DFT results

According to PBE, LiSrInP2 (P21/c) has a theoretical density of 3.85 g cm⁻³, an E_hull (compound itself excluded from the hull) of -55 meV/atom and an E_coh of 3.29 eV per atom. At the r2SCAN+rVV10 level, V₂MoO₆F₄ (P2₁, monoclinic) shows a formation energy from the elements of -2.56 eV per atom.